First-principles data

## Mg$_{2}$Ti$_{3}$B$_{2}$O$_{4}$ (P$\bar{6}$m2)
r²SCAN, harmonic, at constant volume results
harmonic heat capacity at 298 K by r2SCAN: 190 J/(mol K)

## BaPd2Si (Pmmn)
r²SCAN, harmonic, at constant volume results
harmonic heat capacity at 298 K by r2SCAN: 94.8 J/(mol K)

## LiBaBi (P6$_{3}$/mmc)
r²SCAN, harmonic, at constant volume results
harmonic heat capacity at 298 K by r2SCAN: 70.8 J/(mol K)

## 2H-WSe$_{2}$ (P6$_{3}$/mmc)
r²SCAN+rVV10, harmonic, at constant volume results
harmonic heat capacity at 298 K by r2SCAN: 69.3 J/(mol K)
experiment: heat capacity = 72.6 J/(mol K) (298.15 K)